Simulation summary

compound  symmetry  system  method  spectral width of the emission at T = 300 K (h⁺ capture, initial q = -1) [eV]
Ba₅Se₄S  Immm  N substitutional on Se, Wyckoff position 4j (0.5, 0, 0.1)  r2SCAN+rVV10 with HSE06 band edges  0.42